{"compound": "ScVO₂(SeO₃)₂", "space_group": "P2₁/c", "method": "hybrid DFT (HSE06)", "computed direct band gap [eV]": 3.96, "computed band gap in the presence of spin-orbit coupling [eV]": 3.96}